| compound | space group | theory | result |
|---|---|---|---|
| YLuV2O8 | I-4 | HSE06 | cell volume (Z = 2) 277.4 Å³ |
| Rb2La2ZnTe5 | Cmcm, No. 63 | r2SCAN+rVV10 | cell volume 1553 Å³; number of atoms in the cell 40; volume per atom 38.82 Å³ |
| Gd2MgMnO6 | R-3, No. 148 | r2SCAN+U+rVV10 | unit cell volume (hexagonal axes) 327.6 Å³; number of atoms in the cell 30; volume per atom 10.92 Å³ |
| MgHgS2 | P3m1 | PBEsol | cell volume 95.78 Å³; number of formula units Z 1; volume per atom 23.94 Å³ |
| Na2AgP | Cmcm, No. 63 | PBEsol | cell volume V 338.7 Å³; number of atoms in the cell 16 |
| MgZnO2 | R3m | SevenNet-l3i5 (machine-learned potential) | unit cell volume (hexagonal axes) 148.0 Å³; number of formula units Z 3 |
| Li2CoO2 | P-3m1, No. 164 | r2SCAN+U | cell volume V (Z = 1) 42.75 Å³ |
| CaBiAsO6 | P312, No. 149 | r²SCAN | unit cell volume (Z = 1) 118.5 Å³ |
| SrMnN2 | P4/nmm | r²SCAN | unit-cell volume (Z = 2) 106.8 Å³ |
| PbZn3TeS3 | Pm, No. 6 | LDA | volume of the unit cell (8 atoms) 181.8 Å³ |
| almandine (Fe3Al2Si3O12) | - | optB88-vdW | unit cell volume (Z = 8) 1560 Å³ |
| Mo2Co3Si Laves phase | - | SOGGA | cell volume V (12 atoms) 139.4 Å³ |
| Ho2O3 (holmium oxide) | R-3c, No. 167 | r²SCAN | unit cell volume (hexagonal axes) 427.5 Å³; number of formula units Z 6 |
| ordered In0.375Ga0.125Al0.5Sb0.125As0.875 | Pm, No. 6 | PET-OMat-S (machine-learned potential) | volume of the conventional unit cell (16 atoms) 424.6 Å³; volume per atom 26.54 Å³ |
| La3Y | Pm-3m, No. 221 | PET-OMAD-S (machine-learned potential) | unit cell volume 133.0 Å³; number of formula units Z 1 |
| FeCo3 | Pm-3m, No. 221 | PET-OMat-S (machine-learned potential) | unit cell volume 44.25 Å³; number of atoms in the cell 4 |